Computed values

trigonal Si<sub>4</sub>CGe<sub>3</sub> (P3m1)
functional: r2SCAN+rVV10
unit cell volume (8 atoms): 147.4 Å³
volume per atom: 18.43 Å³

rhombohedral K<sub>4</sub>HgAs<sub>2</sub> (R-3m)
functional: PET-MAD-S 1.6 (machine-learned potential)
unit cell volume (hexagonal axes): 800.3 Å³
number of atoms in the cell: 21

tetragonal CuGaS<sub>2</sub> (P4/mmm)
functional: PET-OMat-S (machine-learned potential)
unit cell volume (4 atoms): 63.95 Å³

trigonal Zn<sub>6</sub>S<sub>5</sub>Te (P3m1)
functional: PET-OMat-S (machine-learned potential)
unit cell volume (12 atoms): 259.6 Å³

tetragonal Lu<sub>6</sub>Cu<sub>2</sub>ZnAg<sub>3</sub> (I4mm)
functional: r²SCAN
unit cell volume: 501.1 Å³
number of atoms in the cell: 24

tetragonal ZrHf<sub>2</sub>Mo (P4/mmm)
functional: LAK
unit cell volume: 86.83 Å³
number of formula units Z: 1
volume per atom: 21.71 Å³

trigonal S (P3<sub>2</sub>21)
functional: rev-vdW-DF2
unit cell volume (9 atoms): 210.8 Å³

Mg2YSbO6 (R3)
functional: SevenNet-0 (machine-learned potential)
unit cell volume (hexagonal axes): 363.9 Å³
number of formula units Z: 3

hexagonal TaNiP (P-62m)
functional: r²SCAN
unit cell volume: 115.6 Å³
number of formula units Z: 3
volume per atom: 12.85 Å³

tetragonal KZr<sub>2</sub>Ge<sub>2</sub>Te<sub>2</sub> (I4/mmm)
functional: r²SCAN
unit cell volume: 346.9 Å³
number of atoms in the cell: 14

monoclinic Cd<sub>2</sub>MgHg<sub>2</sub>ZnS<sub>6</sub> (Cm)
functional: SevenNet-0 (machine-learned potential)
unit cell volume: 598.5 Å³
number of formula units Z: 2

cubic BaTiS<sub>3</sub> (Pm-3m)
functional: r²SCAN
unit cell volume: 112.0 Å³
number of formula units Z: 1